Computed values

r2SCAN+rVV10 gives 1T-TaS₂/single-layer SnSe₂ a unrelaxed work of separation of 0.262 J/m², a spacing of 3.288 Å and a work function of the contact of 5.175 eV.
r2SCAN+rVV10 gives Sc (10-10)/single-layer MoTe₂ a unrelaxed work of separation of 1.645 J/m², a spacing of 2.191 Å, a work function of the contact of 3.701 eV and a change of vacuum level on adding the sheet of 0.632 eV.
r2SCAN+rVV10 gives As (01-12)/single-layer phosphorene a unrelaxed work of separation of 0.390 J/m², a spacing of 3.338 Å, a work function of the contact of 4.586 eV and a change of vacuum level on adding the sheet of -0.015 eV.
r2SCAN+rVV10 gives Au (111)/single-layer GeS a unrelaxed work of separation of 0.829 J/m², a spacing of 2.63 Å, a work function of the contact of 5.31 eV and a change of vacuum level on adding the sheet of -0.704 eV.
r2SCAN+rVV10 gives PtTe/single-layer α-In₂Se₃ (tetrahedral In down) a unrelaxed work of separation of 0.313 J/m², a spacing of 3.263 Å, a work function of the contact of 4.772 eV and a change of vacuum level on adding the sheet of 1.302 eV.
r2SCAN+rVV10 predicts that Bi (0001)/single-layer Sb₂Te₃ has a unrelaxed work of separation of 0.316 J/m², a spacing of 3.212 Å, a work function of the contact of 3.965 eV and a change of vacuum level on adding the sheet of 0.247 eV.
r2SCAN+rVV10 predicts that WSi₂ (110)/single-layer h-BN has a unrelaxed work of separation of 0.364 J/m², a spacing of 3.57 Å, a work function of the contact of 4.362 eV and a change of vacuum level on adding the sheet of -0.539 eV.
r2SCAN+rVV10 predicts that NiSi₂ (110)/single-layer MoSSe (Se side down) has a unrelaxed work of separation of 0.366 J/m², a spacing of 3.342 Å, a work function of the contact of 5.034 eV and a change of vacuum level on adding the sheet of 0.554 eV.
r2SCAN+rVV10 gives Ta (111)/single-layer SnSe (remark: the sheet didn't stay whole) a unrelaxed work of separation of 4.33 J/m², a spacing of 1.48 Å, a work function of the contact of 3.88 eV and a change of vacuum level on adding the sheet of 0.587 eV.
r2SCAN+rVV10 predicts that monolayer PdS2 on IrO2(110) (remark: the sheet didn't stay whole) has a unrelaxed work of separation of 0.884 J/m², a spacing of 1.815 Å, a work function of the contact of 5.977 eV and a change of vacuum level on adding the sheet of -0.822 eV.
r2SCAN+rVV10 predicts that NbC (100)/single-layer TiS₃ (remark: the sheet didn't stay whole) has a unrelaxed work of separation of 0.861 J/m², a spacing of 2.95 Å, a work function of the contact of 3.71 eV and a change of vacuum level on adding the sheet of 1.16 eV.
r2SCAN+rVV10 gives Ru (0001)/single-layer MoSi₂N₄ a unrelaxed work of separation of 0.503 J/m², a spacing of 3.096 Å, a work function of the contact of 4.998 eV and a change of vacuum level on adding the sheet of -1.183 eV.
r2SCAN+rVV10 gives Ag (100)/single-layer HfS₂ a unrelaxed work of separation of 0.778 J/m², a spacing of 2.488 Å and a work function of the contact of 4.338 eV.
r2SCAN+rVV10 gives Cu (110)/single-layer BiOI a unrelaxed work of separation of 0.637 J/m², a spacing of 2.483 Å and a work function of the contact of 4.438 eV.
r2SCAN+rVV10 predicts that Bi (0001)/single-layer PtTe₂ has a unrelaxed work of separation of 0.359 J/m², a spacing of 3.104 Å, a work function of the contact of 4.164 eV and a change of vacuum level on adding the sheet of 0.169 eV.
r2SCAN+rVV10 gives NbC (100)/single-layer SnS₂ (remark: the sheet didn't stay whole) a unrelaxed work of separation of 1.179 J/m², a spacing of 2.651 Å, a work function of the contact of 3.730 eV and a change of vacuum level on adding the sheet of 1.292 eV.